Computed values

La2GeS (space group I4_1/amd) | r2SCAN+rVV10 | band centre from the Fermi level (filled shells, Ge 4p): -1.06 eV | electrons per atom (filled shells, S 3p): 4.6 | band centre from the Fermi level (filled shells, S 3p): -3.73 eV
Ba2In2Sb2P (space group P-1) | r2SCAN+rVV10 | band centre from the Fermi level (filled shells, Sb 5s): -9.07 eV | electrons per atom (filled shells, Sb 5p): 3.8 | band centre from the Fermi level (filled shells, Sb 5p): -2.37 eV | electrons per atom (filled shells, P 3p): 4.4 | band centre from the Fermi level (filled shells, P 3p): -2.35 eV
FrAmTe2 (space group R-3m) | r2SCAN+rVV10 | band centre from the Fermi level (filled shells, Te 5p): -1.70 eV
UTcS3 (space group Pnma) | r2SCAN | band centre from the Fermi level (filled shells, S 3p): -4.21 eV